Task: estimate the r²SCAN+rVV10 result for orthorhombic perovskite BaTiO₃(010) on top of PbI₂(0001) [4H polytype].
Answer: ideal work of separation (W_sep) 0.270 J/m2, d_min (film–substrate) 3.33 Å and interface dipole Δ 0.182 eV

Q: What does r2SCAN give for MnGa₂Se₃S (P1)?
A: The average Bader charge of Mn is 1.16 e, the average Bader charge of Ga is 1.14 e, the average Bader charge of Se is -0.82 e and the average Bader charge of S is -0.98 e.